Simulation summary

formula; space group; functional; cell volume V [Å³]; number of formula units Z
In4AlAs3Sb2; Cm; DFT (r2SCAN); 595.1; 2